{"formula": "NaTcPO5", "sg": "P321", "xc": "DFT-HSE06", "total spin moment [μB per formula unit]": 0.00}
{"formula": "SrHgO2", "sg": "R-3m", "xc": "r2SCAN+rVV10", "total spin moment per formula unit [μB]": 0.00}
{"formula": "FeGeOS", "sg": "Pca21", "xc": "DFT-r2SCAN", "magnetic moment [μB/formula unit]": 0.00}
{"formula": "Sr4IrRuO8", "sg": "Cmmm", "xc": "MS-B86bl", "remark": "another spin order may be lower", "total magnetic moment [μB/formula unit]": 2.97}
{"formula": "Pd4NiPt", "sg": "P1", "xc": "DFT-r2SCAN", "remark": "another spin order may be lower", "net magnetic moment [μB per formula unit]": 2.70}
{"formula": "Fe3NiP3", "sg": "Pnma", "xc": "DFT-r2SCAN", "net magnetic moment [μB per formula unit]": 0.00}
{"formula": "BiMn2SbO6", "sg": "R3", "xc": "RPBE", "remark": "another spin order may be lower", "magnetic moment [μB per formula unit]": 8.0}
{"formula": "Fe2CoPt", "sg": "R3m", "xc": "DFT-PBE", "remark": "another spin order may be lower", "total magnetic moment [μB per formula unit]": 7.49}
{"formula": "Sn2SbSe2I3", "sg": "Cmc21", "xc": "r2SCAN+rVV10", "magnetic moment [μB/formula unit]": 0.00}
{"formula": "GeCrTe3", "sg": "R-3", "xc": "PBE+D3(BJ)", "net moment [μB/formula unit]": 3.00}
{"formula": "Sr2RuSnO6", "sg": "P4/mbm", "xc": "LAK", "remark": "another spin order may be lower", "net magnetic moment [μB/formula unit]": 2.0}
{"formula": "FeCoSi", "sg": "Pnma", "xc": "vdW-DF2", "magnetic moment [μB per formula unit]": 0.59}
{"formula": "Bi4GeSe4", "sg": "P-3m1", "xc": "r2SCAN+rVV10", "total magnetic moment [μB/formula unit]": 0.00}
{"formula": "TiBrF3", "sg": "Cmc21", "xc": "rev-vdW-DF2", "total magnetic moment per formula unit [μB]": 0.00}
{"formula": "Zr2Sb2O7", "sg": "P42/ncm", "xc": "DFT-r2SCAN", "magnetic moment [μB/formula unit]": 0.00}
{"formula": "MoFe2Ge", "sg": "Ama2", "xc": "mBEEF", "remark": "another spin order may be lower", "total magnetic moment per formula unit [μB]": 5.03}
{"formula": "Ca9Sn3O", "sg": "P-3m1", "xc": "DFT-r2SCAN", "total magnetic moment [μB/formula unit]": 0.00}
{"formula": "Na2BaGeTe4", "sg": "I-42m", "xc": "r2SCAN+rVV10", "total magnetic moment per formula unit [μB]": 0.00}
{"formula": "CrFe2Al", "sg": "Fm-3m", "xc": "DFT-PBEsol", "remark": "doubtful; other calculations of this phase find no net moment", "net magnetic moment [μB per formula unit]": 0.93}
{"formula": "GdPdGa2", "sg": "Cmcm", "xc": "DFT-r2SCAN", "magnetic moment per formula unit [μB]": 7.34}
{"formula": "Ca2BiMnO6", "sg": "P21/c", "xc": "DFT-r2SCAN", "net moment per formula unit [μB]": 0.00}
{"formula": "CrB-type YGe", "xc": "optB86b-vdW", "total magnetic moment per formula unit [μB]": 0.00}
{"formula": "pyrochlore Am2Hf2O7", "xc": "DFT-r2SCAN", "total spin moment [μB per formula unit]": 12.00}
{"formula": "InNb2NCl2", "sg": "P-3m1", "xc": "DFT-PBEsol", "magnetic moment [μB per formula unit]": 0.00}